First-principles data

Ac2 Ir1 Te1 (R-3m, no. 166) was studied in r2SCAN+rVV10, where its unscreened plasma energy of free electrons equals 3.73 eV, its least unscreened plasma energy over polarisations equals 3.67 eV, its lowest plasmon equals 11.14 eV, its interband onset equals 0.49 eV, its sunlight absorbed by an opaque piece equals 62 % and its daylight through a 10 nm film equals 43 %.

HfRhIrGa (I-4m2) was studied in DFT (r2SCAN), where its unscreened plasma energy of free electrons equals 5.26 eV, its least unscreened plasma energy over polarisations equals 2.07 eV, its lowest plasmon equals 15.56 eV, its sunlight absorbed by an opaque piece equals 44 %, its daylight through a 10 nm film equals 22 % and its width of hyperbolic range equals 1.36 eV.

Ge4 Pd4 Sr3 (Immm, no. 71) was studied in DFT (r2SCAN), where its unscreened plasma energy of free electrons equals 3.88 eV, its least unscreened plasma energy over polarisations equals 2.48 eV, its lowest plasmon equals 12.81 eV, its plasmonic quality −ε1/ε2 at 633 nm equals 0.79 and its sunlight absorbed by an opaque piece equals 41 %.

Ca2 Ga3 Ni1 Zn4 (P-4m2, no. 115) was studied in DFT (r2SCAN), where its unscreened plasma energy of free electrons equals 5.15 eV, its least unscreened plasma energy over polarisations equals 3.86 eV, its lowest plasmon equals 12.89 eV, its plasmonic quality −ε1/ε2 at 633 nm equals 0.45, its sunlight absorbed by an opaque piece equals 33 % and its daylight through a 10 nm film equals 27 %.